## lead fluoride in #19, lattice parameters set to SnF<sub>2</sub> values
PBE results
remark: doubtful
orientationally averaged effective hole mass (harmonic average): 2.441 m₀

## CaMgPd<sub>5</sub> in #119
r2SCAN results
atomic volume: 17.2 A^3/atom